{"compound": "La2ScTiO6", "space_group": "P4/mmm, no. 123", "method": "PBEsol", "unit cell volume [Å³]": 125.0, "number of formula units Z": 1, "volume per atom [Å³]": 12.50}